DFT results

Task: estimate the HSE result for Ca3GeN3 (R-3, No. 148).
Answer: calculated electronic band gap 1.2 eV

Q: What does r²SCAN give for Co2Pt (I4_1/amd, No. 141)?
A: The 3d-projected local density of states at the Fermi level per eV per cobalt atom is 0.92 and the 5d-projected local density of states at the Fermi level per eV per platinum atom is 0.35.

Task: estimate the r²SCAN result for tetragonal SiS2 (I-42d).
Answer: minimum optical phonon frequency ω_min at the Γ point (imaginary modes negative) 124.1 1/cm, ⟨ε∞⟩ 4.848, long-wavelength refractive index n∞ averaged over polarisation directions 2.202 and refractive index difference ne − no 0.025

Q: What does r2SCAN+U give for a (110)-oriented surface of Cs2O13V5 (I4mm, No. 107)?
A: The surface energy per unit area is 0.5 J/m2.

Q: What does HSE give for Fe6PtPd (Cm)?
A: The magnetic moment is 2.4 Bohr magnetons per atom.

Task: estimate the r2SCAN+rVV10 result for a (100)-oriented surface of Nb2Te3 (C2/m, No. 12) (top layer Te, then 2 Te).
Answer: work function 4.7 eV

Q: What does r²SCAN give for sulvanite-type Cu3TaS4 (P-43m)?
A: The frequency of the highest phonon mode is 422 1/cm, the highest LO phonon frequency at Γ is 422 1/cm, the arithmetic mean of the phonon frequencies is 205 1/cm, the equivalent Debye temperature for the first phonon frequency moment is 394 K, the maximum phonon gap width Δω_max is 143 1/cm and the zero-point energy is 38.2 meV atom⁻¹.

Task: estimate the r²SCAN result for Co5Mo (P-62m, No. 189).
Answer: magnetic moment 1.1 Bohr magnetons per atom

Task: estimate the HSE result for C on O's site in BaTi2O5 (Pnma) (site 4c at 0.33 0.25 0.07) (remark: further charges may be stable).
Answer: (-1/-2) defect level above the top of the valence band 3.21 eV and (-1/-2) defect level below the bottom of the conduction band 1.32 eV

Task: estimate the r²SCAN result for InGaAl2Sb2As2 (P222) (2 + 2 superlattice).
Answer: density of states N(E) averaged over approximately EF ± 0.4 eV 0.349 states/eV per atom

Q: What does r2SCAN+U+rVV10 give for Na6MnBr8 (Fm-3m)?
A: The n-type DOS effective mass is 0.38 m₀, the Nc at 300 K is 5.9e+18 cm⁻³, the CB1–CB2 separation within the CBM spin channel is 0.09 eV, the effective mass of a hole (m*h) is 2.6 m₀, the valence band DOS mass is 3.2 m₀ and the hole effective density of states (Nv) at 300 K is 1.5e+20 cm⁻³.

Task: estimate the HSE result for GaInN4Y2 (Amm2, No. 38) (remark: without LO-TO splitting).
Answer: highest phonon wavenumber at q = 0 (without LO–TO splitting) 608 1/cm